Calculated properties

crystal	space group	functional	color coordinate L*	CIELAB a*	yellowness (b*)	CIE 1976 a,b chroma
Ag4 P2 Sr1	R$\bar{3}$m, #166	DFT (r2SCAN)	74	0.00	4	4
Ga2 Si2 Y3	C2/m, #12	DFT (r2SCAN)	72	2	-2	3
ZrNiRuIn	F-43m	DFT (r2SCAN)	76	-4	3	5
SnTe3	Cmcm	r2SCAN+rVV10	84	0.00	1	1
Co1 Rh1 Ti2	P4/mmm, #123	DFT (r2SCAN)	75	0.00	-4	4
Sc2RuAg3	P4/mmm	DFT (r2SCAN)	78	2	9	9
NbPt6Ag	P4/mmm	DFT (r2SCAN)	86	0.00	0.00	1
Ag2Au2Bi	C2/m	DFT (r2SCAN)	86	-1	5	5
Li3Mg3In2	R3m	DFT (r2SCAN)	86	-5	-5	7
Ni4SbAs	Imma	DFT (r2SCAN)	78	1	7	7
La3 Mg1 Rh1	C2/m, #12	DFT (r2SCAN)	80	1	5	5
Au6 Mg1 Zn12	R$\bar{3}$, #148	DFT (r2SCAN)	88	0.00	0.00	0.00
Ga8 Pd4 Sr1	I4/mmm, #139	DFT (r2SCAN)	83	-2	1	2
Sn1 Zn1	P6$_{3}$/mmc, #194	DFT (r2SCAN)	90	6	-3	7
Al3 Cu8 Y3	Immm, #71	DFT (r2SCAN)	82	4	8	9
Ag5 Ba4 Pt2	P2/m, #10	DFT (r2SCAN)	72	2	0.00	2
MgRhPt2B	P4/mmm	DFT (r2SCAN)	83	-4	0.00	4
Ag1 Al3 La1	Cmcm, #63	DFT (r2SCAN)	80	1	3	3
CoSc2IrO8	Cmmm	r2SCAN+U	65	4	6	7
TmFe2Ge2	I4/mmm	DFT (r2SCAN)	74	3	7	7
Al1 Ge2 Sc2	P4/mbm, #127	DFT (r2SCAN)	78	-1	-1	1
Ca2 Ga3 Zn2	C2/m, #12	DFT (r2SCAN)	83	-1	1	2
In1 Pt9 Sc2	P4/mmm, #123	DFT (r2SCAN)	82	0.00	-4	4
Pt1 Zn4 Zr5	P4/mmm, #123	DFT (r2SCAN)	80	-3	4	5
Bi2 Sb6 Sn3	R$\bar{3}$m, #166	r2SCAN+rVV10	93	-1	0.00	1
Ga3 Ir1 Mg3 Pd2	P$\bar{6}$2m, #189	DFT (r2SCAN)	82	3	10	10
Ag1 Ga3 Sr1	I4mm, #107	DFT (r2SCAN)	81	3	7	7
CaMgAl	Amm2	DFT (r2SCAN)	84	4	2	4
As4 Nb5 Ni4	I4/m, #87	DFT (r2SCAN)	77	0.00	2	2
Cu1 Ge3 La1 Sr1	Fmmm, #69	DFT (r2SCAN)	73	-2	0.00	2
Cu4 Ga1 La2 Sn3	P$\bar{4}$m2, #115	DFT (r2SCAN)	76	-1	3	3
Mo2 S2 Se4 Ti1	P3m1, #156	r2SCAN+rVV10	69	-4	-2	5